Na2MgSnBr6 (space group R3)
functional: r2SCAN+rVV10
convex hull distance ΔE_hull: 46 meV/atom
cohesive energy: 3.08 eV per atom
density: 3.81 g cm⁻³
heat of formation with spin-orbit effects included: -1.431 eV per atom

trigonal Sr6Ru3O14 (strontium ruthenium oxide) (space group P3, No. 143)
functional: r²SCAN
remark: may be too low, without LO-TO splitting
maximum phonon frequency: 805 cm⁻¹

MnNi5 (space group P4/mmm)
functional: PBEsol
remark: not the ground state
minimum optical phonon frequency ω_min at the Γ point (imaginary modes negative): 113.7 cm⁻¹

CaF2 (space group Fm-3m), O on F's site next to a vacancy of Ca
functional: r²SCAN
remark: O_F–v_Ca(+1) can rearrange into a lower defect; the host may rearrange around O_F–v_Ca(+1); O_F–v_Ca can rearrange into a lower defect
E(+2/+1) - E_VBM: -0.39 eV

tetragonal V4Mo3Al intermetallic (space group P4/mmm, No. 123)
functional: r²SCAN
V 3d projected DOS at the Fermi level (states/eV per V atom): 0.57
Mo 4d projected DOS at the Fermi level (states/eV per Mo atom): 0.37
Al 3p projected DOS at the Fermi level (states/eV per Al atom): 0.24

orthorhombic PbGaO(BO3) (space group Pnma, No. 62)
functional: HSE06
calculated Eg^dir: 4.44 eV
calculated band gap including spin-orbit coupling: 4.16 eV
calculated smallest direct gap including spin–orbit coupling (SOC): 4.23 eV

cubic Cs3TbF6 (cesium terbium fluoride) (space group Fm-3m, No. 225), electron carriers
functional: r2SCAN with spin–orbit coupling
(PF/τ)_max (300 K): 2.9 ×10¹⁰ W/(m K² s)
(PF/τ)_max (600 K): 8.0 ×10¹⁰ W/(m K² s)
(PF/τ)_max (900 K): 14 ×10¹⁰ W/(m K² s)

La3Au4Zn2 (space group Amm2)
functional: r²SCAN
incompressibility: 79 GPa

tetragonal La16Ni8O33 (lanthanum nickel oxide) (space group I-4, No. 82)
functional: r²SCAN
maximum magnetic moment on an individual atom: 1.53 μB
μ_0M_s: 0.00 T
unsigned degree of spin polarisation at EF: 3 %
ferromagnetic stabilization energy relative to the lowest competing magnetic order: -22 meV per magnetic atom

Ba2CeBr8 (space group C2/m)
functional: r2SCAN+rVV10
mean atomic volume: 40 Å³ per atom

Ba3Te2O9 (space group P63/mmc), Sb on Te's site
functional: r2SCAN with HSE06 band edges
E(0/−1) - E_VBM: 1.31 eV
E_CBM - E(0/−1): 3.18 eV

Mg9Si5 (space group P63/m), Ir substituting for Si (site 1 of 3), 1 in 10
functional: HSE06
substitution energy E_sub: 0.3 eV

tetragonal Ca5MgCu intermetallic (space group P4/mmm, No. 123)
functional: r²SCAN
R(450 nm): 61 %
R(550 nm): 75 %
R(633 nm): 76 %
R(650 nm): 76 %

Al2SbP (space group P-4m2)
functional: r2SCAN+rVV10
remark: without LO-TO splitting
maximum zone-center phonon frequency (no LO-TO splitting): 389 cm⁻¹

monoclinic Cr(SO4)2Br (space group C2/m, No. 12)
functional: r2SCAN+U+rVV10
absolute value of eQV_zz/h at the sulfur nucleus: 5.47 MHz
highest S NQR frequency: 2.75 MHz
EFG tensor eigenvalue Vzz for Br: -71.8 ×10²¹ V/m²
electric field gradient asymmetry η at the bromine nucleus: 0.77
absolute value of eQV_zz/h at the bromine nucleus: 536 MHz
highest Br NQR frequency: 293 MHz

triclinic C24H12Cl4N4O2S8 (space group P-1, No. 2)
functional: r2SCAN+rVV10
E_form: 0.0 eV per atom